Calculated properties

## SrPb2O2I2 (C2/m)
LDA results
remark: doubtful: it includes the strain energy of another functional's geometry
heat of formation: -1.71 eV per atom

## CsLiI2 (P4/nmm)
r2SCAN+D4 results
heat of formation: -1.75 eV per atom

## Co4CuIn (F-43m)
PBEsol results
heat of formation: 0.22 eV per atom

## LiIBr2 (R-3m)
r2SCAN results
heat of formation: -1.01 eV per atom

## Rb4NaCr3Br12 (Im-3m)
r2SCAN+U+rVV10 results
heat of formation: -1.48 eV per atom

## LiZrO(PO4) (C2/c)
r2SCAN results
heat of formation: -2.96 eV per atom

## LaPtAs (I4_1md)
r2SCAN+rVV10 results
heat of formation: -1.44 eV per atom

## La2O (P4/mmm)
r2SCAN results
heat of formation: -2.01 eV per atom

## hexagonal Pd2Ge (P-62m)
HSE06 results
heat of formation: -0.73 eV per atom

## Au5SbS4 (P-1)
r2SCAN+rVV10 results
heat of formation: -0.08 eV per atom

## Mg2Ti2Se5 (P21/m)
r2SCAN+rVV10 results
heat of formation: -1.35 eV per atom

## CaVxMn1−xO3 (x = 0.75) (Pnma), random alloy
r2SCAN+U results
heat of formation: -2.85 eV per atom

## SrAgBiSe3 (P2_1/m)
rev-vdW-DF2 results
remark: doubtful: it includes the strain energy of another functional's geometry
heat of formation: -0.85 eV per atom

## Tl2Ag2TeS4 (C2/m)
r2SCAN results
heat of formation: -0.17 eV per atom

## La2Ir4GaSi3 (P-4m2)
LDA results
heat of formation: -0.99 eV per atom

## B1 NbC
PBE results
heat of formation: -0.55 eV per atom
expt.: formation enthalpy -138.9 kJ/mol (298 K)